DFT results

Formula	Symmetry	Theory	Result
ScNi4Ge2	P42/mnm	r2SCAN	hull distance 24 meV/atom; atomisation energy per atom 4.83 eV atom⁻¹; density of states at the Fermi energy 0.89 per eV per atom; unrenormalized Sommerfeld coefficient γ_0 14.70 mJ/(mol K²); crystallographic density D_x 7.64 g cm⁻³
Cu2Au6Al	P42/mnm	r2SCAN	hull distance 0.0 meV/atom; atomisation energy per atom 3.70 eV atom⁻¹; density of states at the Fermi energy 0.29 per eV per atom; unrenormalized Sommerfeld coefficient γ_0 6.12 mJ/(mol K²); crystallographic density D_x 15.57 g cm⁻³; formation energy with SOC -0.160 eV atom⁻¹
Ni5CuSi3	P63/mcm	r2SCAN	hull distance 37 meV/atom; atomisation energy per atom 5.00 eV atom⁻¹; density of states at the Fermi energy 0.39 per eV per atom; unrenormalized Sommerfeld coefficient γ_0 8.37 mJ/(mol K²); crystallographic density D_x 7.53 g cm⁻³
ordered Hf0.5Zr1.5Ag	P4mm	r2SCAN	hull distance 0.0 meV/atom; atomisation energy per atom 4.96 eV atom⁻¹; density of states at the Fermi energy 0.47 per eV per atom; unrenormalized Sommerfeld coefficient γ_0 3.33 mJ/(mol K²); crystallographic density D_x 8.76 g cm⁻³; formation energy with SOC -0.102 eV atom⁻¹
CaPtAl4	Cmcm	r2SCAN	hull distance 71 meV/atom; atomisation energy per atom 4.35 eV atom⁻¹; density of states at the Fermi energy 0.28 per eV per atom; unrenormalized Sommerfeld coefficient γ_0 4.02 mJ/(mol K²); crystallographic density D_x 5.08 g cm⁻³; formation energy with SOC -0.662 eV atom⁻¹
La2Mg4NiPd	Amm2	r2SCAN	hull distance 3 meV/atom; atomisation energy per atom 3.30 eV atom⁻¹; density of states at the Fermi energy 0.56 per eV per atom; unrenormalized Sommerfeld coefficient γ_0 10.56 mJ/(mol K²); crystallographic density D_x 4.86 g cm⁻³
Ti5Ga2Sn	I4/mcm	r2SCAN	hull distance 42 meV/atom; atomisation energy per atom 4.49 eV atom⁻¹; density of states at the Fermi energy 0.66 per eV per atom; unrenormalized Sommerfeld coefficient γ_0 12.56 mJ/(mol K²); crystallographic density D_x 5.91 g cm⁻³; formation energy with SOC -0.441 eV atom⁻¹
ScCmO4	P4/mmm	r2SCAN	hull distance 163 meV/atom; atomisation energy per atom 6.16 eV atom⁻¹; density of states at the Fermi energy 0.31 per eV per atom; unrenormalized Sommerfeld coefficient γ_0 0.89 ×10⁻⁴ k_B/K per atom; crystallographic density D_x 8.43 g cm⁻³; net magnetisation 5 μB per formula unit
Ca5Ir2	C2/c	r2SCAN	hull distance 0.0 meV/atom; atomisation energy per atom 3.87 eV atom⁻¹; density of states at the Fermi energy 0.39 per eV per atom; unrenormalized Sommerfeld coefficient γ_0 6.44 mJ/(mol K²); crystallographic density D_x 5.07 g cm⁻³; formation energy with SOC -0.314 eV atom⁻¹
Np3Si2	P4/mbm	r2SCAN	hull distance 0.0 meV/atom; atomisation energy per atom 5.00 eV atom⁻¹; density of states at the Fermi energy 0.80 per eV per atom; unrenormalized Sommerfeld coefficient γ_0 9.35 mJ/(mol K²); crystallographic density D_x 10.63 g cm⁻³; formation energy with SOC -0.458 eV atom⁻¹
Nb6Mo5Pd	Immm	r2SCAN	hull distance 22 meV/atom; atomisation energy per atom 6.05 eV atom⁻¹; density of states at the Fermi energy 0.50 per eV per atom; unrenormalized Sommerfeld coefficient γ_0 14.3 mJ/(mol K²); crystallographic density D_x 9.50 g cm⁻³
NiCu6Ga	I4/mmm	r2SCAN	hull distance 22 meV/atom; atomisation energy per atom 3.94 eV atom⁻¹; density of states at the Fermi energy 0.35 per eV per atom; unrenormalized Sommerfeld coefficient γ_0 6.56 mJ/(mol K²); crystallographic density D_x 9.13 g cm⁻³